{"compound": "monoclinic zinc gallium telluride (ZnGa2Te4)", "space_group": "C2", "method": "r²SCAN", "unit cell volume (Z = 2) [Å³]": 431.3}
{"compound": "rock-salt BAs", "method": "GGA-PBE", "unit cell volume (8 atoms) [Å³]": 98.33}
{"compound": "MAX-phase Cr2AlC", "method": "r²SCAN", "conventional cell volume (Z = 2) [Å³]": 90.16}
{"compound": "hexagonal Na2MgHg3Tl3 intermetallic", "space_group": "P6_3/mcm", "method": "r²SCAN", "volume of the unit cell [Å³]": 463.9, "number of formula units Z": 2, "volume per atom [Å³]": 25.77}
{"compound": "AgAsS2", "space_group": "R-3", "method": "r2SCANh", "unit cell volume (hexagonal axes) [Å³]": 1595, "number of formula units Z": 18}
{"compound": "monoclinic Y4STe5", "space_group": "C2/m", "method": "MACE-MPA-0 (machine-learned potential)", "unit-cell volume [Å³]": 670.5, "number of formula units Z": 2}
{"compound": "Mg2BeZn3Te6", "space_group": "P3m1", "method": "PET-MAD-S 1.6 (machine-learned potential)", "unit cell volume (Z = 1) [Å³]": 349.9, "volume per atom [Å³]": 29.16}
{"compound": "Nb3V3C2N4", "space_group": "P3m1", "method": "GGA-PBEsol", "cell volume (Z = 1) [Å³]": 116.5, "volume per atom [Å³]": 9.706}
{"compound": "hexagonal CsNb14V9Mo2Cr12Si6Te2", "space_group": "P-6m2", "method": "r²SCAN", "conventional cell volume [Å³]": 730.9, "number of atoms in the cell": 46, "volume per atom [Å³]": 15.89}
{"compound": "monoclinic In2AlGaP2As2", "space_group": "Pm", "method": "SCAN", "conventional cell volume (8 atoms) [Å³]": 191.7}
{"compound": "monoclinic In3Al2P3As2", "space_group": "Cm", "method": "GGA-PBEsol", "cell volume [Å³]": 485.6, "number of formula units Z": 2, "volume per atom [Å³]": 24.28}
{"compound": "tetragonal ReGeSb", "space_group": "P4/nmm", "method": "GGA-PBEsol", "volume of the unit cell (6 atoms) [Å³]": 107.0}
{"compound": "tetragonal cesium manganese antimonide (CsMnSb)", "space_group": "P4/nmm", "method": "r²SCAN", "cell volume V [Å³]": 207.1, "number of formula units Z": 2}
{"compound": "defect pyrochlore AgSbO3", "method": "r²SCAN", "unit cell volume [Å³]": 1091, "number of formula units Z": 16, "volume per atom [Å³]": 13.64}
{"compound": "tetragonal rubidium copper cadmium sulfide (Rb4Cu2Cd5S8)", "space_group": "P-42m", "method": "r²SCAN", "unit cell volume (Z = 1) [Å³]": 484.5, "volume per atom [Å³]": 25.50}
{"compound": "rhombohedral Ti2NbNi2Zn2 intermetallic", "space_group": "R-3m", "method": "r²SCAN", "cell volume (hexagonal axes) [Å³]": 304.7, "number of atoms in the cell": 21, "volume per atom [Å³]": 14.51}